Crystal	Space group	Case	Method	Remark	Result
AgCuO2	Pmmm	-	DFT-r2SCAN	doubtful: two programs disagree under PBEsol	a 2.821 angstrom
Zr10Ge7	P-31m	-	DFT-r2SCAN	-	mean imaginary dielectric constant ε₂ due to interband transitions at wavelengths of 800 to 2500 nm 28
NaGe3P3	Pmc2_1	-	DFT-r2SCAN	-	m*h,∥c 0.57 mₑ; hole effective mass along b 1.2 mₑ; mh* (∥ a) 1.7 mₑ
Ag6Mo10O33	P-1	-	the study of doping limits (r2SCAN, against HSE06's band edges)	-	n-type Fermi-level limit below EC 0.833 eV; VBM-referenced Fermi energy at the hole-doping limit 1.45 eV
Zn2Mn3O8	P6_3mc	(10-10) surface plane	r2SCAN+U	-	surface energy σ 1.5 J/m^2
Pb2ZrTiO6	P4mm	ion: Cu, by: interstitial, directions: 1	r2SCAN (on a learned potential's structures, which DFT didn't relax again where its forces were small, with any size correction from that potential's own relaxations)	-	diffusion barrier of interstitial copper along the most favourable path 0.91 eV
beta-DyAl3	-	-	DFT-r2SCAN	-	5d orbital population per Dy atom (occupied states) 2.7; occupied Dy 5d band center relative to the Fermi level -2.43 eV; 3p orbital population per Al atom (occupied states) 2.0; occupied Al 3p band center relative to the Fermi level -3.25 eV
Ni2AuAl4	R-3m	-	MACE-MPA-0 (machine-learned potential)	-	frequency of the lowest Γ-point optical mode (negative values denote imaginary frequencies) 72.79 cm⁻¹
AuZn2AlTe4	I-42m	-	DFT-HSE06	-	frequency of the lowest Γ-point optical mode (negative values denote imaginary frequencies) 36.68 cm⁻¹
Ca2PtIn6	P-3m1	-	DFT-r2SCAN	-	Ca-3d N(EF) per eV per Ca atom 0.39; Pt-5d N(EF) per eV per Pt atom 0.30; In-5s N(EF) per eV per In atom 0.077; In-5p N(EF) per eV per In atom 0.35
Zr2Pt	Pnma	-	DFT-r2SCAN	-	ratio of absorption cross-section to particle volume for a small sphere suspended in water at wavelengths of 400 to 700 nm 14 μm²/μm³; ratio of absorption cross-section to particle volume for a small sphere suspended in water at wavelengths of 700 to 1350 nm 4.8 μm²/μm³
amorphous Si4O5N2	-	La on Si's site, mean over sites	DFT-HSE06	this method failed its lab check in oxides; a learned potential made the glass; HSE06 spreads holes too much in silica	acceptor ionization energy (−1/0) 1.43 eV; (−1/0) level's depth below the conduction band minimum 4.02 eV
Y2ScAuC	P4/mmm	-	DFT-r2SCAN	-	saturation magnetisation μ_0M_s 0.032 T; Fermi-level spin polarization -25 %
La2Cu2P3	P-1	neutral La vacancy (V_La) (10-fold site), 28 atoms per supercell	r2SCAN+SOC	-	mean density of states in a window of roughly ±0.4 eV centred on EF 0.436 states/eV per atom
BaCu2O4	I41/a	electrons	r2SCAN + spin-orbit coupling	The undoped crystal's own electrons and holes change the coefficient by 10 μV/K or more up to 10¹⁸ per cm³ at 600 K and up to 10²⁰ at 900 K, and the second set's often at heavier doping and lower temperature too. Those values, of which some even have their sign reversed, hang on the gap, and on giving electrons and holes the same relaxation time. r2SCAN usually makes a gap too narrow. HSE06 gives these bands a gap of 2.22 eV; The electrons are so heavy that they may hop rather than move in bands, which the calculation assumes	S (600 K, doping 1e+18 cm⁻³) -647 μV K⁻¹; S (600 K, doping 1e+19 cm⁻³) -680 μV K⁻¹; S (600 K, doping 1e+20 cm⁻³) -485 μV K⁻¹; S (600 K, doping 1e+21 cm⁻³) -286 μV K⁻¹
Cs4BiAsSb4	Fmm2	-	DFT-PBEsol	-	bulk modulus B 9 GPa
OsBeSi	I4mm	-	DFT-r2SCAN	-	shortest Os–Be bond length 2.45 angstrom; shortest Be–Si bond length 2.46 angstrom
Re2CoGa	F-43m	in the Mn2CoGa lattice	SevenNet-l3i5 (machine-learned potential)	-	frequency of the lowest Γ-point optical mode (negative values denote imaginary frequencies) 138.1 cm⁻¹
Ti4GeB4N	R3m	-	DFT-r2SCAN	-	300 K resistivity of 8-nm-wide square nanowires calculated with the r²SCAN functional 33.9 micro-ohm cm
MnCo5Ge2	I4/mmm	-	DFT-r2SCAN	-	shear modulus 74 GPa; modulus of elasticity in tension 193 GPa
AgZnAsS3	Cc	electrons	HSE06 + spin-orbit coupling	-	maximum S²σ/τ at 300 K 19 ×10¹⁰ W/(m K² s); maximum S²σ/τ at 600 K 43 ×10¹⁰ W/(m K² s); maximum S²σ/τ at 900 K 56 ×10¹⁰ W/(m K² s)
C30H28O4S4	P-1	-	r2SCAN+rVV10 shifted to the HSE06 gap	-	zero-frequency electronic refractive index 1.85; ε_inf 3.43; n at 589 nm 1.92; optical birefringence (λ → ∞) 0.289; birefringence value (Δn) at λ = 589 nm 0.342; Abbe number 18
In3NAs2	P3m1	at p = 3 GPa	MACE-MPA-0 (machine-learned potential)	-	volume per atom 24 Å^3/atom
InAs3	R-3m	-	DFT-r2SCAN	-	real permittivity ε′ at 633 nm 17; imaginary dielectric function ε2(633 nm) 25